{"compound": "Mo₂Rh₄Pt₃", "space_group": "C2/m, #12", "method": "r2SCAN meta-GGA", "intraband plasma frequency [eV]": 4.26, "Fermi velocity v_F (rms) [×10⁵ m/s]": 3.17, "electrical resistivity times electron MFP [×10⁻¹⁶ Ω m²]": 9.72, "ħω_p,min [eV]": 3.37, "plasma frequency along the direction where it is highest [eV]": 4.94, "ρ_0λ along the best axis [×10⁻¹⁶ Ω m²]": 7.44}